Simulation summary

Within DFT (LDA), NiAg (P4/mmm) is found to have a magnetic moment per formula unit of 0.21 μB.
Within r²SCAN+rVV10, TlBi3O4I2 (Amm2) is found to have a magnetic moment of 0.00 μB per formula unit.
sodium digermanate (Na2Ge2O5) (P21/c) was studied in hybrid DFT (HSE06), where its net moment equals 0.00 μB/formula unit.
Cu2CdGeSe2S2 (C2) was studied in DFT (r2SCAN), where its total magnetic moment equals 0.00 μB per formula unit.
Heusler MnRh2Sn (Fm-3m) was studied in DFT-PBEsol (remark: other calculations of this phase find no net moment), where its magnetic moment equals 4.68 μB/formula unit.
KHg2CoO4 (I222) was studied in r²SCAN+U, where its magnetic moment equals 4.0 μB per formula unit.
Ba3MgS4 (I-43m) was studied in DFT-PBE, where its total spin moment equals 0.00 μB/formula unit.
Within r²SCAN+rVV10, Sn4SbTe2 (R-3m) is found to have a total magnetic moment per formula unit of 0.00 μB.
Within DFT (r2SCAN), cobaltite (cobalt sulfarsenide) is found to have a net moment m per formula unit of 0.00 μ_B.
Fe3Pt2Pd3Ag4 (P2/m) was studied in PW91 (remark: not the ground state), where its total magnetic moment per formula unit equals 11.04 μB.
Within DFT (r2SCAN), Sc6NpO12 (R-3) (remark: the magnetic order is undecided) is found to have a magnetic moment of 1.00 μB per formula unit.
Within DFT (r2SCAN), Li2B2O3F2 (P21) is found to have a magnetic moment of 0.00 μB per formula unit.
Ti2CoRh (P4/mmm) was studied in DFT (r2SCAN), where its total spin moment equals 0.00 μB/formula unit.
Within DFT-PBEsol, BaCa5Ir2O12 (P1) (remark: another spin order may be lower) is found to have a net moment of 6.0 μB/formula unit.
Within DFT (r2SCAN), SmThN2Br (Cmcm) (remark: 4f moments left out) is found to have a total magnetic moment of 0.00 μB per formula unit.
Ba5O(O2)4 (C2/m) was studied in hybrid DFT (HSE06), where its total spin moment equals 0.00 μB per formula unit.
MgCr2N3 (P-3m1) was studied in DFT (r2SCAN), where its magnetic moment per formula unit equals 0.00 μB.
Within r²SCAN+rVV10, BiHgS2Cl (Pnma) is found to have a total magnetic moment per formula unit of 0.00 μB.
RuRhBr6 (P-31m) was studied in r²SCAN+rVV10 (remark: other calculations of this phase find no net moment), where its net magnetic moment equals 1.01 μB per formula unit.
Within r²SCAN+rVV10, Na3Nb2VTe6 (P63/mcm) is found to have a total spin moment per formula unit of 0.00 μB.
2H-tungsten disulfide (P63/mmc) was studied in optB86b-vdW, where its net magnetic moment equals 0.00 μB per formula unit.
Within optB86b-vdW, Mg2MnRuAl2 (Cmmm) (remark: another spin order may be lower) is found to have a magnetic moment of 2.64 μB per formula unit.
Within r²SCAN+rVV10, Li2AuI3 (P-42m) is found to have a net moment m per formula unit of 0.00 μ_B.
gallium selenide (GaSe) (P2/m) was studied in r²SCAN+rVV10, where its net magnetic moment equals 0.00 μB per formula unit.
Within DFT (r2SCAN), NbGeSb (P4/nmm) is found to have a total magnetic moment per formula unit of 0.00 μB.
Within r²SCAN+rVV10, Zr5RuSn2 (I4/mcm) (remark: the magnetic order is undecided) is found to have a net moment of 0.87 μB/formula unit.
Within DFT (r2SCAN), magnesium metaphosphate (MgP2O6) (I-42m) is found to have a total magnetic moment per formula unit of 0.00 μB.
Within DFT (r2SCAN), Tl6UO12 (R-3) is found to have a total spin moment per formula unit of 0.00 μB.
Within DFT (r2SCAN), titanium diarsenide (TiAs2) (I4/mcm) is found to have a magnetic moment of 0.00 μB per formula unit.
Within DFT (r2SCAN), Ca2Ni3 (R-3m) (remark: the magnetic order is undecided) is found to have a total magnetic moment of 0.49 μB/formula unit.
Mn15Si26 (I-42d) was studied in revPBE, where its total spin moment per formula unit equals 0.67 μB.
AgInSi2AsP3 (P1) was studied in DFT (r2SCAN), where its net moment per formula unit equals 0.00 μB.